Calculations on the (111) surface plane of A15 Nb3Au with r²SCAN (remark: on (111), next to Nb) yield a r²SCAN co-adsorption energy of adjacent H2O fragments of -2.36 eV.

With r²SCAN, we obtain for the (310) surface plane of HfNb6Mo2 (C2/m) (remark: on (310), O next to Hf and Nb, H to Mo and Nb) a r²SCAN co-adsorption energy of adjacent H2O fragments of -3.13 eV.